compound  space group  theory  result
Nb3TeI7  P3m1  r2SCAN+rVV10  dNN(Nb–Te) 2.71 Å; dNN(Nb–I) 2.75 Å
CrEuF6  Fm-3m, cubic  r2SCAN+U  dNN(Cr–F) 1.90 Å; dNN(Eu–F) 2.23 Å
Fr2MoF5  P4/mmm  r2SCAN+U  dNN(Mo–F) 2.05 Å; dNN(Fr–F) 3.22 Å
BaCu2Ga3  Cmcm, orthorhombic  r2SCAN meta-GGA  dNN(Cu–Ga) 2.49 Å; dNN(Ba–Ga) 3.37 Å
C2Pu2Th  R-3m, rhombohedral  r2SCAN meta-GGA  dNN(Pu–C) 2.42 Å; dNN(Th–C) 2.69 Å
AuS6Ta2  C2/m, monoclinic  r2SCAN+rVV10  dNN(Au–S) 2.40 Å; dNN(Ta–S) 2.48 Å
Ga5Zn  Cmmm, orthorhombic  r2SCAN meta-GGA  shortest Ga–Ga distance 2.86 Å; dNN(Zn–Ga) 2.86 Å
Na2YRhO4  P2/m  r2SCAN meta-GGA  dNN(Rh–O) 2.12 Å; dNN(Y–O) 2.24 Å; dNN(Na–O) 2.33 Å